Computed values

Compound & Space group & Case & Functional & Remark & Result \\
\hline
amorphous Si56Ca32Y12 oxide & - & - & r2SCAN+rVV10 & a learned potential made the glass & ε_∞ 2.73; static dielectric constant ε_0 9.86 \\
TaCoSi & Pnma & - & PBEsol & - & modulus of elasticity in shear 144 GPa; Young's modulus 362 GPa \\
Ni2Cd3 & P-3m1 & on the lattice of Pd2Cd3 & LDA & - & calculated VBM–CBM gap 0.00 eV \\
Cmc21 Si2N2O(110) on Pm-3m Ca3PN(110) & - & - & r2SCAN+rVV10 & - & work of separation 2.63 J m-2; shortest nearest-neighbor distance across the interface 1.67 Å; dipole-induced potential shift at the interface 2.46 eV \\
calcium cobalt boride (Ca3Co8B6) & Fmmm & - & r²SCAN & - & imaginary part of the interband dielectric function at 3 eV 9.9; imaginary part of the interband dielectric function at 5 eV 6.8 \\
CsV(SO4)2 & P-3 & - & r2SCAN + spin-orbit coupling & - & orbital moment of V for c-axis magnetisation -0.029 μ_B; orbital moment μ_L of V for spins parallel to the a axis -0.036 μ_B \\
zirconium titanium nitride (ZrTi2N3) & Immm & - & r²SCAN & - & nearest-neighbour bond length d(Ti–N) 2.10 Å; nearest-neighbour bond length d(Zr–N) 2.19 Å \\
ScPd2Zn3 & P6/mmm & - & PBEsol & doubtful & lowest zone-center optical phonon frequency (negative if imaginary) 28.41 cm^-1 \\
wurtzite AlN & P63mc & vacancy–zinc complex (V_N–Zn_Al) & r²SCAN & at or just beyond a band edge in HSE06 & transition level ε(2-/3-) measured from the VBM 5.16 eV \\
ZnCo4O8 & C2/m & at 300 K & r2SCAN+U & - & median group velocity of heat-carrying phonons along the direction of highest thermal conductivity 3.4 km/s; median τ of heat-carrying phonons along the κ_max direction 2.6 ps \\
NaAl(CO3)(OH)2 & Imma & - & r²SCAN & - & K_0 61 GPa \\
yttrium zirconium nitride (YZr4N4) & I4/m & - & r²SCAN & - & single-crystal elastic constant C16 12.7 GPa \\
manganese vanadium oxide (Mn2VO4) & P1 & - & r2SCAN+U shifted to the HSE06 gap & - & calculated excess of the optical onset over the energy gap 0.05 eV; direct optical absorption onset E_onset at 10 μm⁻¹ 1.65 eV; direct contribution to the absorption coefficient at 589 nm 25 per μm; limiting efficiency of a 0.5-micrometre-thick solar cell based on the direct absorption spectrum 31.8 % \\
lithium palladium selenide (Li2Pd2Se) & Pn-3m & - & r²SCAN & - & formation energy per atom -0.52 eV atom⁻¹ \\
chalcopyrite AgAlTe2 & - & antisite tellurium on the aluminum sublattice (Te_Al) & r2SCAN+rVV10 with HSE06 band edges & - & transition level ε(1+/0) measured from the VBM 0.54 eV; transition level ε(1+/0) measured down from the CBM 1.58 eV; transition level ε(0/1-) measured from the VBM 0.97 eV; transition level ε(0/1-) measured down from the CBM 1.14 eV; transition level ε(1-/2-) measured from the VBM 1.75 eV; transition level ε(1-/2-) measured down from the CBM 0.36 eV \\
Y3PtIn3Sn2 & P-62m & - & r²SCAN & - & number of 4d electrons per yttrium atom in filled states 2.1; occupied Y 4d band center relative to the Fermi level -2.54 eV; number of 5d electrons per platinum atom in filled states 9.0; occupied Pt 5d band center relative to the Fermi level -3.89 eV; number of 5s electrons per indium atom in filled states 1.1; occupied In 5s band center relative to the Fermi level -6.47 eV \\
ZnN4H8Cl2 & C2/m & - & r2SCAN+rVV10 & - & modulus of elasticity in shear 17.1 GPa; Young's modulus 43.7 GPa; ν 0.28; D_calc 2.42 g/cm^3; bulk modulus 31.7 GPa; A_U 0.87 \\
Zr-Ir-Al-Ga compound Zr2Ir2Al3Ga & Cm & +3% equibiaxial strain in (010) & r²SCAN & - & electronic density of states near the Fermi level (within about 0.2 eV) 0.398 states/eV per atom; ΔE vs. the undeformed cell 17.71 meV/atom; mean in-plane stress (negative in compression) 5.172 GPa \\
copper uranium oxide (CuUO4) & P21/c & - & r2SCAN+U & - & ΔE_hull 6 meV/atom; D_calc 7.71 g/cm^3; SOC-corrected formation energy -2.540 eV atom⁻¹ \\
melt-quenched amorphous Ge23Sb23Te54 & - & - & r2SCAN+rVV10 & a learned potential made the glass; its conductivities tend to be high & Cahill-Pohl minimum thermal conductivity at 300 K 0.26 W/m-K; Cahill–Pohl κ_min(T → ∞) 0.27 W/m-K; longitudinal sound velocity v_l 2.36 km/s; transverse speed of sound 1.28 km/s \\
Mg-Pt-Ag compound Mg3Pt2Ag & P4/mmm & - & r²SCAN & - & nearest-neighbour bond length d(Mg–Pt) 2.70 Å; nearest-neighbour bond length d(Mg–Ag) 2.91 Å \\
aluminum boride (AlB) & R3m & - & r²SCAN & - & number of 3p electrons per aluminum atom in filled states 1.8; occupied Al 3p band center relative to the Fermi level -5.15 eV; number of 2p electrons per boron atom in filled states 2.7; occupied B 2p band center relative to the Fermi level -5.23 eV \\
Fm-3m NaBr(100) on Immm Li2PdO2(001) & - & - & r2SCAN+rVV10 & - & work of separation 0.283 J m-2; shortest nearest-neighbor distance across the interface 2.86 Å; dipole-induced potential shift at the interface -0.0896 eV \\
Rb2AgTlF6 & C2/m & +2% uniaxial strain along [100] & LMBJ & - & calculated VBM–CBM gap 2.76 eV \\